Computed values

Formula & Space group & Method & Remark & Result \\
\hline
tetragonal SnAlMn & I4mm, No. 107 & PBEsol & - & unit cell volume (Z = 2) 90.43 Å³ \\
trigonal B$_{4}$NP$_{2}$Sb & P3m1, No. 156 & r2SCAN+SOC & - & volume of the unit cell (Z = 1) 94.91 Å³ \\
tetragonal Cu$_{3}$W & I4/mmm, No. 139 & MACE-MPA-0 (machine-learned potential) & - & cell volume V (Z = 2) 103.2 Å³ \\
hexagonal MoN & P6$_{3}$/mmc, No. 194 & PBE & - & unit cell volume (Z = 4) 80.43 Å³ \\
CsAuSb & Cmce & r2SCAN & - & volume of the unit cell (Z = 8) 943.7 Å³ \\
monoclinic Ta$_{2}$InBiSe$_{8}$ & P2, No. 3 & optB88-vdW & - & volume of the conventional unit cell (Z = 1) 320.7 Å³ \\
orthorhombic Sc$_{4}$GeTe$_{3}$ & Cmmm, No. 65 & r2SCAN & - & cell volume (Z = 2) 391.7 Å³ \\
cubic BiPbAu & F$\bar{4}$3m, No. 216 & r2SCAN & - & volume of the unit cell (12 atoms) 344.4 Å³ \\
tetragonal AgPtPd$_{2}$Ni$_{2}$ & P4/mmm, No. 123 & r2SCAN & - & unit-cell volume 84.06 Å³; number of formula units Z 1 \\
zinc-blende CdS & F-43m & r2SCAN+D4 & - & conventional cell volume (Z = 4) 200.8 Å³ \\
tetragonal In$_{2}$Cu$_{2}$NiRhZr$_{2}$ & P$\bar{4}$m2, No. 115 & r2SCAN+rVV10 & - & volume of the unit cell (Z = 1) 129.0 Å³; volume per atom 16.12 Å³ \\
PrAl3C3 & P-6m2 & r2SCAN & - & unit-cell volume 92.05 Å³; number of formula units Z 1; volume per atom 13.15 Å³ \\
rhombohedral TiSiC$_{2}$ & R3m, No. 160 & MACE-MPA-0 (machine-learned potential) & - & cell volume V (hexagonal axes, 12 atoms) 141.4 Å³ \\
tetragonal Al$_{2}$NiCo & P4/mmm, No. 123 & MEAM (force field) & doubtful: it relaxed to a cell whose proportions differ from the given one's by over 8% & unit cell volume 47.37 Å³; number of formula units Z 1 \\
monoclinic IrBiYO$_{5}$ & C2/m, No. 12 & r2SCAN+rVV10 & - & volume of the unit cell (32 atoms) 436.5 Å³; volume per atom 13.64 Å³ \\
NiFe & R-3m & r2SCAN & - & unit cell volume (hexagonal axes, 6 atoms) 67.13 Å³; volume per atom 11.19 Å³ \\
tetragonal Al$_{4}$Ca & I4/mmm, No. 139 & PET-MAD-S 1.6 (machine-learned potential) & - & unit cell volume 210.3 Å³; number of formula units Z 2; volume per atom 21.03 Å³ \\
tetragonal Cu$_{2}$RuV & P4/mmm, No. 123 & rSCAN & - & conventional cell volume 49.62 Å³; number of formula units Z 1 \\
tetragonal VAgBeO$_{4}$ & I$\bar{4}$, No. 82 & r2SCAN+D3(BJ) & - & conventional cell volume (14 atoms) 177.7 Å³ \\
Laves phase Bi$_{2}$Cs & - & r2SCAN+rVV10 & - & unit cell volume (24 atoms) 906.2 Å³ \\
tetragonal CoBr$_{2}$ & I$\bar{4}$2d, No. 122 & r2SCAN+U+rVV10 & - & cell volume V (12 atoms) 342.4 Å³ \\
rhombohedral CuGdO$_{3}$ & R$\bar{3}$c, No. 167 & r2SCAN+U & - & cell volume (hexagonal axes, 30 atoms) 326.4 Å³; volume per atom 10.88 Å³ \\
Cu3AgSi2Se6 & P1 & PBEsol & - & conventional cell volume 255.9 Å³; number of atoms in the cell 12; volume per atom 21.33 Å³ \\
cubic IrCaKH$_{6}$ & F$\bar{4}$3m, No. 216 & PBEsol & - & volume of the conventional unit cell (Z = 4) 415.9 Å³ \\